{"compound": "Ca4YO(BO3)3", "space_group": "Cm", "method": "HSE06", "cell volume [Å³]": 447.1, "number of atoms in the cell": 36}
{"compound": "PdNiGa", "space_group": "P4/nmm, no. 129", "method": "BEEF-vdW", "cell volume (Z = 2) [Å³]": 84.58}
{"compound": "HfTiNbGa", "space_group": "P4mm, no. 99", "method": "r²SCAN+SOC", "cell volume [Å³]": 71.41, "number of atoms in the cell": 4, "volume per atom [Å³]": 17.85}
{"compound": "AgNiAsCl", "space_group": "R3m", "method": "PBE", "cell volume (hexagonal axes) [Å³]": 225.0, "number of formula units Z": 3, "volume per atom [Å³]": 18.75}
{"compound": "perovskite GdMnO3", "method": "r2SCAN", "cell volume (20 atoms) [Å³]": 231.6}
{"compound": "Sr2CoMnO5", "space_group": "P4/mmm, no. 123", "method": "PBE", "cell volume [Å³]": 113.7, "number of formula units Z": 1}
{"compound": "GdAmV2O8", "space_group": "I-4m2", "method": "r2SCAN", "cell volume [Å³]": 336.0, "number of formula units Z": 2}
{"compound": "SnI2", "space_group": "C2/m, no. 12", "method": "r²SCAN+rVV10", "cell volume (Z = 6) [Å³]": 690.3}